Calculated properties

| formula | symmetry | theory | result |
|---|---|---|---|
| chalcopyrite CdSnP2 | I-42d | r²SCAN+rVV10 | volume of the conventional unit cell 403.5 Å³; number of formula units Z 4 |
| Pd6AuTe | Fm-3m | r2SCAN | volume of the conventional unit cell (32 atoms) 512.6 Å³ |
| CaFe2B6 | Immm, no. 71 | r2SCAN | volume of the conventional unit cell (18 atoms) 160.2 Å³; volume per atom 8.900 Å³ |
| ThAgAu2 | Pmmn, no. 59 | r2SCAN | volume of the conventional unit cell (Z = 2) 174.3 Å³ |
| SbTe5SI3 | P21/m | r²SCAN+D4 | volume of the conventional unit cell (20 atoms) 741.4 Å³; volume per atom 37.07 Å³ |
| Ti6Ni2N | C2/m, no. 12 | PBEsol | volume of the conventional unit cell 246.4 Å³; number of formula units Z 2; volume per atom 13.69 Å³ |
| ZrTi3O8 | C222, no. 21 | SevenNet-0 (machine-learned potential) | volume of the conventional unit cell 301.1 Å³; number of formula units Z 2 |
| TlHI2 | C2/c, no. 15 | r²SCAN+rVV10 | volume of the conventional unit cell 583.4 Å³; number of formula units Z 4 |